Calculated properties

| formula | space group | case | method | remark | single-atom carbon binding energy in the host [eV] | volume occupied by a single inserted C atom [Å^3] |
|---|---|---|---|---|---|---|
| Zn3Ni9MgTb2B3 | P6/mmm, #191 | C_i | r²SCAN | in a cell of 36 atoms | -2.30 | 10.1 |